DFT results

Crystal, Space group, Case, Theory, κ_lat (grain size 100 nm) [W/m·K], Lattice thermal diffusivity [mm²/s], Volumetric heat capacity at constant volume [MJ/(m³ K)]
KBaPO4, Pnma, at 300 K, r2SCAN, 1.0, 0.58, 1.96
Tb2Cu(SO4)2(OH)4, P21/c, at 300 kelvin, r2SCAN, 1.8, 0.91, 2.41